r2SCAN+SOC run on YNbRh2Sb2 (Pmn21, #31) (remark: The undoped crystal's own electrons and holes change the coefficient by 10 μV/K or more up to 10¹⁸ per cm³ at 600 K and up to 10¹⁹ at 900 K, and the second set's often at heavier doping and lower temperature too. Those values hang on the gap, and on giving electrons and holes the same relaxation time. HSE06 gives these bands a gap of 1.07 eV) finished: equilibrium electron-hole pair density of the undoped crystal at 600 K = 9.5e+16 per cm³, equilibrium electron-hole pair density of the undoped crystal at 900 K = 2.2e+18 per cm³
PBEsol run on Au2Cu3NiIn2 (Amm2, #38) finished: average volume per atom = 15.0 A^3/atom
r²SCAN run on Ca2MgSc2HfO8 (P21/c) finished: compression modulus = 151 GPa
WC run on TaFeIr2 (I-4m2) (remark: not the ground state) finished: net spin moment = 0.53 μB per atom